Calculated properties

Within LAK, Hf2NbMo3 (R-3m, rhombohedral) is found to have a volume of the conventional unit cell (hexagonal axes) of 343.7 Å³ and a number of atoms in the cell of 18.
Within r2SCAN, RbNaMg2P2 (P4mm) is found to have a cell volume V of 150.7 Å³ and a number of formula units Z of 1.
Within r2SCAN, SrCo3O5 (Cmcm, orthorhombic) is found to have a unit cell volume (Z = 4) of 366.1 Å³.
Na15U2P3 (P-3m1, trigonal) was studied in r2SCAN, where its volume of the conventional unit cell equals 712.4 Å³ and its number of atoms in the cell equals 20.
Within r2SCAN+rVV10, Cd5Se4S (P3m1, trigonal) is found to have a unit cell volume of 554.2 Å³ and a number of formula units Z of 2.
Within r2SCAN, TlCdRhI6 (P312, trigonal) is found to have a unit-cell volume of 355.9 Å³ and a number of atoms in the cell of 9.
Within PET-MAD-S 1.6 (machine-learned potential), A15 V3Pd (Pm-3n, cubic) is found to have a volume of the unit cell (Z = 2) of 109.1 Å³.
BiNbO4 (I41/amd, tetragonal) was studied in r2SCAN+rVV10, where its unit cell volume equals 372.5 Å³ and its number of formula units Z equals 4.
Pb4S3Te (P-1, triclinic) was studied in LDA, where its unit cell volume equals 217.0 Å³ and its number of formula units Z equals 1.
BaPdBiO6 (P312, trigonal) was studied in r2SCAN+rVV10, where its volume of the conventional unit cell equals 144.5 Å³ and its number of formula units Z equals 1.
LaIr2B2 (Fddd, orthorhombic) was studied in r2SCAN, where its cell volume V (40 atoms) equals 613.2 Å³ and its volume per atom equals 15.33 Å³.
NiSb2O4 (P42/mbc) was studied in r2SCAN+U, where its unit cell volume equals 423.4 Å³, its number of atoms in the cell equals 28 and its volume per atom equals 15.12 Å³.